Simulation summary

MgTa2N4 [Cmcm, No. 63] by r²SCAN with spin–orbit coupling (remark: The undoped crystal's own electrons and holes change the coefficient by 10 μV/K or more up to 10¹⁸ per cm³ at 900 K, and the second set's often at heavier doping and lower temperature too. Those values hang on the gap, and on giving electrons and holes the same relaxation time. r2SCAN usually makes a gap too narrow. HSE06 gives these bands a gap of 1.29 eV) -> Seebeck coefficient S (undoped, DOS scattering, 600 K) 320 uV/K, Seebeck coefficient S (undoped, DOS scattering, 900 K) 87 uV/K
AuAlTe2 [Pccm] by HSE06 with spin–orbit coupling -> Seebeck coefficient S (undoped, DOS scattering, 900 K) -431 uV/K